Simulation summary

GaFe (Pm-3m) was studied in DFT-LDA, where its unit-cell volume equals 22.74 Å³, its number of formula units Z equals 1 and its volume per atom equals 11.37 Å³.

Within r2SCAN meta-GGA, Au3InSnBi (R3) is found to have a unit cell volume (hexagonal axes) of 420.4 Å³, a number of formula units Z of 3 and a volume per atom of 23.35 Å³.

Within r2SCAN meta-GGA, Rb2O2 (Immm) is found to have a cell volume (8 atoms) of 177.2 Å³ and a volume per atom of 22.15 Å³.

AlCuPd3 (Cmmm) was studied in r2SCAN meta-GGA, where its unit cell volume equals 278.4 Å³, its number of formula units Z equals 4 and its volume per atom equals 13.92 Å³.

Sn4S4Te3Se (P3m1) was studied in PET-MAD-S 1.6+D3(BJ) (machine-learned potential), where its volume of the unit cell (12 atoms) equals 322.5 Å³ and its volume per atom equals 26.87 Å³.

Within r2SCAN meta-GGA, TiSc2SrS6 (P-31m) is found to have a conventional cell volume (Z = 1) of 249.6 Å³ and a volume per atom of 24.96 Å³.

Li3PS4 (P-43m) was studied in PET-OMAD-S (machine-learned potential), where its cell volume V equals 153.6 Å³ and its number of formula units Z equals 1.

AlGa2P3 (Imm2) was studied in GFN1-xTB (tight binding), where its unit cell volume (Z = 2) equals 265.2 Å³.

Within DFT (PBEsol), Sn4CdS5 (I4) is found to have a conventional cell volume of 460.8 Å³, a number of atoms in the cell of 20 and a volume per atom of 23.04 Å³.

PbAgLu (P-62m) was studied in r2SCAN meta-GGA, where its unit cell volume equals 212.4 Å³ and its number of atoms in the cell equals 9.

Within HSE06 hybrid DFT, Al4P2BiAs (I-4) is found to have a cell volume of 375.0 Å³, a number of atoms in the cell of 16 and a volume per atom of 23.44 Å³.

ZnPbCd2Se4 (I-42m) was studied in PBEsol+U, where its unit cell volume equals 456.5 Å³, its number of formula units Z equals 2 and its volume per atom equals 28.53 Å³.

Within DFT (PBE), BaCuVS4 (I-4) is found to have a unit-cell volume of 323.4 Å³, a number of formula units Z of 2 and a volume per atom of 23.10 Å³.

Within EAM (force field), PtNi3 (R-3m) is found to have a cell volume (hexagonal axes) of 141.5 Å³ and a number of atoms in the cell of 12.

VAu2BaSe4 (I222) was studied in r2SCAN+rVV10, where its cell volume (16 atoms) equals 430.2 Å³ and its volume per atom equals 26.89 Å³.

In2PAs (Pmn21) was studied in HSE06 hybrid DFT, where its volume of the conventional unit cell equals 432.7 Å³, its number of formula units Z equals 4 and its volume per atom equals 27.05 Å³.

AgLi2IBr2 (Cmc21) was studied in r2SCAN+rVV10, where its unit cell volume (Z = 4) equals 669.4 Å³.

Ag2SrSiS3Se (P1) was studied in HSE06 hybrid DFT, where its unit-cell volume equals 183.9 Å³ and its number of atoms in the cell equals 8.

Within r2SCAN meta-GGA, LiGaC (F-43m) is found to have a unit cell volume of 121.3 Å³, a number of atoms in the cell of 12 and a volume per atom of 10.11 Å³.

TaAgS2 (P63mc) was studied in r2SCAN+rVV10, where its unit-cell volume (Z = 2) equals 142.7 Å³.

Within DFT (PBEsol), Na2CdSnS4 (I-42m) is found to have a volume of the conventional unit cell of 348.0 Å³, a number of formula units Z of 2 and a volume per atom of 21.75 Å³.

Within MACE-MPA-0 (machine-learned potential), AlBNP (P3m1) is found to have a cell volume (Z = 1) of 46.95 Å³.

Within DFT-LDA, Ga2Al2P3As (Cm) is found to have a unit cell volume of 330.0 Å³ and a number of formula units Z of 2.

Within r2SCAN meta-GGA, PuLi5Se4 (Immm) is found to have a volume of the unit cell of 436.2 Å³, a number of atoms in the cell of 20 and a volume per atom of 21.81 Å³.